Calculated properties

monoclinic InGa₂MoO₆ (space group C2/c) was studied in r2SCAN+U, where its bulk modulus K equals 171 GPa.